According to MACE-MPA-0 (machine-learned potential), LiLuCl4 in I41/a, no. 88 has a volume of the conventional unit cell (Z = 4) of 540.5 Å³.
At the r2SCAN+U level, Sr3Fe2TiO9 in P4/mmm shows a volume of the conventional unit cell (Z = 1) of 174.0 Å³.
At the r2SCAN level, CaNiCuSi2 in I-4m2, no. 119 shows a volume of the conventional unit cell (10 atoms) of 155.6 Å³.
At the r2SCAN level, NaY2RuO6 in P21/c, no. 14 shows a volume of the conventional unit cell (20 atoms) of 242.6 Å³.